Calculations on HfTi2S6 (P-31m) with vdW-DF-cx (remark: without LO-TO splitting) yield a highest phonon wavenumber at q = 0 (without LO–TO splitting) of 348 cm⁻¹.

With HSE06, we obtain for scottyite (BaCu2Si2O7) a computed band-gap energy of 4.23 eV.

With SevenNet-l3i5 (machine-learned potential), we obtain for TiRu4Pt (F-43m, no. 216) a formation energy from the elements of -0.09 eV per atom.

With LDA, we obtain for PdPtNi2Ge2 (P4mm) (1 + 1 superlattice) a DOS within ~0.4 eV of E_F of 0.244 states/eV per atom.

With r2SCAN with spin–orbit coupling, we obtain for WMo2Te4Se2 (P3m1, no. 156) (remark: The undoped crystal's own electrons and holes change the coefficient by 10 μV/K or more up to 10¹⁹ per cm³ at 600 K and up to 10²⁰ at 900 K, and the second set's often at heavier doping and lower temperature too. Those values, of which some even have their sign reversed, hang on the gap, and on giving electrons and holes the same relaxation time. r2SCAN usually makes a gap too narrow. HSE06 gives these bands a gap of 0.71 eV) a σ_aa/τ at zero doping and T = 300 K of 0.00031 ×10¹⁸ per Ω m s, a σ_aa/τ at zero doping and T = 600 K of 0.086 ×10¹⁸ per Ω m s and a σ_aa/τ at zero doping and T = 900 K of 0.70 ×10¹⁸ per Ω m s.

Calculations on interstitial Cu in LaHPo (P-6m2) with r2SCAN with HSE06 band edges yield an unpaired electron number in the q = +2 state of 1 and an unpaired electron number in the q = +1 state of 0.00.

Calculations on Ca2LuRuO6 (P2_1/c, no. 14) with r²SCAN yield a F_vib including zero-point energy at 50 K of 61 meV atom⁻¹, a F_vib including zero-point energy at 100 K of 59 meV atom⁻¹, a F_vib including zero-point energy at 200 K of 50 meV atom⁻¹, a F_vib including zero-point energy at 298 K of 32 meV atom⁻¹, a F_vib including zero-point energy at 600 K of -58 meV atom⁻¹ and a F_vib including zero-point energy at 1000 K of -234 meV atom⁻¹.

Calculations on CrRh5 (Cmmm, no. 65) with r²SCAN (remark: metallic, and in good metals electrons carry most of the heat) yield a bulk-to-shear modulus ratio of 1.59, a compressional wave velocity of 6.21 km/s, a shear wave velocity of 3.63 km/s, a mean acoustic wave velocity of 4.02 km/s, a θ_D of 502 K and a minimum lattice thermal conductivity of 1.3 W/mK.